DFT results

compound & symmetry & system & theory & calculated VBM–CBM gap [eV] \\
\hline
Sr2SiO4 & Fddd & - & HSE06 hybrid DFT & 5.7 \\
Ba3Pb2S7 & P21/c & - & HSE06 hybrid DFT & 2.1 \\
AuEu & No. 63 & -0.8% (001) biaxial strain & DFT (PBEsol) & 0.0 \\
CoMoRu & No. 194 & +2.25% [1-100] uniaxial strain, lateral dimensions fixed & DFT-LDA & 0.0 \\